First-principles data

r2SCAN with HSE06 band edges gives a ruthenium vacancy in triclinic RuP4 (2i site at (0.06, 0.63, 0.33)) (remark: further charges may be stable) a (-1/-2) level relative to the valence band maximum of 1.26 eV and a (-1/-2) level's depth below the conduction band minimum of 0.66 eV.

HSE06 predicts that Zr on Si's site in amorphous HfSiO4 (mean over sites) (remark: this method failed its lab check; a learned potential made the glass; the carrier often lies away from the defect) has a (0/-1) level relative to the valence band maximum of 5.39 eV and a (0/-1) level's depth below the conduction band minimum of 0.55 eV.

r2SCAN+rVV10 with HSE06 band edges predicts that a gallium vacancy in ordered GaSb0.25As0.75 (space group P-43m, no. 215) (remark: further charges may be stable) has a (+1/-1) level relative to the valence band maximum of 0.11 eV, a (+1/-1) level's depth below the conduction band minimum of 0.72 eV, a (-1/-2) level relative to the valence band maximum of 0.45 eV, a (-1/-2) level's depth below the conduction band minimum of 0.38 eV, a (-2/-3) level relative to the valence band maximum of 0.82 eV and a (-2/-3) level's depth below the conduction band minimum of 0.01 eV.

DD-RSH-CAM gives an aluminum atom occupying a magnesium lattice site in AgMg2InSe4 (space group Cm, no. 8) (crystallographic site 2a located at 0.74, 0, 0.09) a (+1/0) level relative to the valence band maximum of 1.77 eV and a (+1/0) level's depth below the conduction band minimum of 0.03 eV.

HSE06 predicts that N on Se's site in Cu2ZnSiSe2S2 (space group C2) (remark: further charges may be stable) has a (0/-1) level relative to the valence band maximum of 0.38 eV and a (0/-1) level's depth below the conduction band minimum of 1.68 eV.

HSE06 predicts that K on Ba's site in Ba2ZrS4 (space group I4/mmm) (remark: The perfect crystal gains by a distortion that a defect or a carrier set off in another calculation, so it is probably unstable at 0 K, and these numbers are for the undistorted form) has a (+1/-1) level relative to the valence band maximum of 0.70 eV and a (+1/-1) level's depth below the conduction band minimum of 0.66 eV.

HSE06 gives S on In's site in In2S3 (space group R-3c) (remark: further charges may be stable) a (+1/-1) level relative to the valence band maximum of 1.31 eV and a (+1/-1) level's depth below the conduction band minimum of 0.08 eV.

r2SCAN with HSE06 band edges predicts that a bromine atom occupying a selenium lattice site in CuBSe2 (space group Pna21, no. 33) (crystallographic site 4a located at 0.06, 0.6, 0.66) has a (+1/0) level relative to the valence band maximum of 1.36 eV, a (+1/0) level's depth below the conduction band minimum of 1.25 eV, a (0/-1) level relative to the valence band maximum of 1.88 eV and a (0/-1) level's depth below the conduction band minimum of 0.73 eV.

HSE06 gives a nickel atom occupying a copper lattice site in Cu2AlBS4 (space group I-4, no. 82) (2c position, (x, y, z) = (0, 0.5, 0.25)) a (+1/0) level relative to the valence band maximum of 0.40 eV, a (+1/0) level's depth below the conduction band minimum of 2.61 eV, a (0/-1) level relative to the valence band maximum of 2.68 eV and a (0/-1) level's depth below the conduction band minimum of 0.33 eV.

DD-RSH-CAM predicts that N on O's site in BaZr(BO3)2 (space group R-3) has a (+1/0) level relative to the valence band maximum of 2.64 eV, a (+1/0) level's depth below the conduction band minimum of 5.52 eV, a (0/-1) level relative to the valence band maximum of 4.01 eV and a (0/-1) level's depth below the conduction band minimum of 4.16 eV.

HSE06 gives a lithium atom occupying a strontium lattice site in Sr3WO6 (space group R-3, no. 148) a (+1/0) level relative to the valence band maximum of 0.89 eV, a (+1/0) level's depth below the conduction band minimum of 3.84 eV, a (0/-1) level relative to the valence band maximum of 1.21 eV and a (0/-1) level's depth below the conduction band minimum of 3.53 eV.

HSE06 predicts that interstitial Pt in amorphous La2Si2O7 (mean over sites) (remark: this method failed its lab check; a learned potential made the glass) has a (+2/0) level relative to the valence band maximum of 2.68 eV and a (+2/0) level's depth below the conduction band minimum of 3.15 eV.